r²SCAN gives HfGa2-type TiAl$_2$ ((001)-plane biaxial strain: +0.75%) a density of states within about 0.4 eV of the Fermi energy of 0.419 states/eV per atom, a ΔE vs. the undeformed cell of 1.283 meV atom⁻¹ and an average in-plane stress (tensile positive) of 1.821 GPa.
PBEsol predicts that ScCuS$_2$ (space group #156) has a static dielectric constant of 20.0.
r2SCAN with spin–orbit coupling gives Cs$_3$Sn$_2$GeBr$_9$ (space group #164) a VB spin splitting of 0.00 meV, a VB spin-splitting coefficient α of 0.00 eV Å, a conduction-band spin-orbit splitting Δ$_{SO}$ of 0.41 eV, a conduction-electron spin splitting of 0.00 meV and a CB spin-splitting coefficient α of 0.00 eV Å.
PBEsol gives MgB$_2$O$_4$ (space group #87) a softest optical mode frequency at q = 0 (negative if unstable) of 124.2 cm-1, a mean high-frequency relative permittivity of 2.724, a direction-averaged n(0) of 1.651 and an optical anisotropy Δn (n$_e$ − n$_o$) of 0.096. As measured, MgB2O4 (phase not stated) has a refractive index of 1.605 (at 589 nm, least principal value).
r2SCANh gives FrGaSiO$_4$ (space group #33) a calculated lowest direct bandgap of 5.45 eV and a D$_{calc}$ of 5.30 g/cc.
RPBE predicts that the (100) surface of Y12Ni6Bi (space group Im-3) (remark: on (100), with the saddle 1.72 eV below the gas) has a RPBE energy barrier for dissociative chemisorption of N$_2$(g) of 0.00 eV.
r2SCAN+rVV10 with HSE06 band edges predicts that a film of KTbS$_2$(10$\bar{1}$4) [R$\bar{3}$m] on Cs$_2$HgO$_2$(101) [I4/mmm], lattice match 2 (remark: 4f levels left out) has a valence-band edge of the film above that of the substrate of 1.23 eV and a conduction-band edge of the film above that of the substrate of 0.960 eV.
r²SCAN gives Pd5GaAs (space group P4/mmm) a reflectivity at 450 nm of 60 %, a reflectivity at 550 nm of 67 %, a reflectivity at 633 nm of 67 % and a reflectivity at 650 nm of 66 %.
r²SCAN predicts that Hf$_2$ZrNi$_4$Bi$_2$Sb$_2$ (space group #121) (300 K) has a κ$_{lat}$ (a axis) of 7.4 W m⁻¹ K⁻¹, a κ$_L$ along b of 7.4 W m⁻¹ K⁻¹ and a lattice thermal conductivity along the c axis of 7.4 W m⁻¹ K⁻¹.
r2SCAN+rVV10 shifted to the HSE06 gap predicts that C$_{12}$H$_{24}$N$_{10}$O$_8$Zn (space group #2) has a 589 nm refractive index along an indicatrix axis inclined at 45° to b of 1.50, a refractive index at 589 nm for light polarized nearly perpendicular to the ab plane of 1.79 and an index of refraction at 589 nm along a principal axis tilted 26° from a of 1.94.
HSE06 predicts that CdPb3S4 (space group R3m) (at 0.5 GPa) has a calculated E$_{gap}$ of 1.51 eV.
AM05 gives IrCoZnGa (space group F-43m) a V/N of 12.5 A^3/atom.
r²SCAN gives CaYCo$_4$P$_4$ (space group #123) a saturation magnetization of 0.26 T and a spin polarization at the Fermi level of 8 %.
r2SCAN+rVV10 predicts that La$_4$Pd$_3$Sb$_8$ (space group #115) has an ε$_2$ at 0.5 eV excluding the intraband (Drude) term of 74, an ε$_2$ at 0.75 eV excluding the intraband (Drude) term of 45, an ε$_2$ at 1 eV excluding the intraband (Drude) term of 29, an ε$_2$ at 1.25 eV excluding the intraband (Drude) term of 19, an ε$_2$ at 1.5 eV excluding the intraband (Drude) term of 13 and an ε$_2$ at 2 eV excluding the intraband (Drude) term of 8.8.
r²SCAN predicts that the 121Sb nuclear gamma resonance (NGR) spectrum of Zr$_5$CrSb$_2$ (space group #140) has a δ$_{IS}$ (Sb, rel. to InSb) of 2.08 mm/s, a Sb quadrupole coupling constant of 5.55 mm/s, an EFG tensor eigenvalue V$_{zz}$ for Sb of -12.7 ×10²¹ V/m² and an asymmetry parameter η of the Sb EFG tensor of 0.97.
r²SCAN gives K$_2$Pd$_3$Ag (space group #166) an EFG tensor eigenvalue V$_{zz}$ for K of -0.33 ×10²¹ V/m², an asymmetry parameter η of the K EFG tensor of 0.00, an absolute value of the nuclear quadrupole coupling constant of potassium of 0.479 MHz, a highest ν$_{NQR}$(K) of 0.240 MHz, an EFG tensor eigenvalue V$_{zz}$ for Pd of -7.07 ×10²¹ V/m² and an asymmetry parameter η of the Pd EFG tensor of 0.73.
r2SCAN+rVV10 shifted to the HSE06 gap gives orthorhombic Na3USe4 (space group Cmmm) a calculated absorption edge offset above E$_g$ of 0.15 eV, a threshold energy for direct absorption of 10 per micrometer of 2.48 eV, a direct absorption coefficient at 589 nm of 2.2 per μm and an ideal solar cell efficiency for a 0.5 μm thick absorber with direct absorption only of 21.8 %.
r2SCAN+U predicts that RbNpF$_5$ (space group #15) has a minimum Np–F interatomic distance of 2.11 Å and a minimum Rb–F interatomic distance of 2.75 Å.
r2SCAN and r2SCAN+rVV10 predicts that NaSnN (space group #186) has a maximum polar-mode LO frequency ω$_{LO}$ of 540 cm-1.
PET-OMAD-S (machine-learned potential) predicts that LaPd$_2$In (space group #166) has an enthalpy of formation of -0.75 eV/atom.
r²SCAN predicts that Ag17PdF9 (space group P3m1) has a net spin moment of 0.00 μB/atom.
r2SCAN+rVV10 predicts that Bi(HSeO$_3$)(SeO$_3$) (space group #36) has a bulk modulus K of 14 GPa.
r²SCAN predicts that Hf$_3$PtAu$_2$Zn$_3$ (space group #189) has a reflectivity at 450 nm of 53 %, a reflectivity at 550 nm of 55 %, a reflectivity at 633 nm of 53 % and a reflectivity at 650 nm of 53 %.
r²SCAN predicts that SrCrN$_2$ (space group #14) has a hull distance of 82 meV atom⁻¹, a cohesion energy of 4.67 eV/atom and a D$_{calc}$ of 4.69 g/cc.